formula	space group	functional	remark	BaAu2P4–BaCu2P4 mixing energy (Fddd endmembers as reference) [meV per atom]
Au3CuBa2P8	C2	LDA	doubtful: it includes the strain energy of another functional's geometry	2.447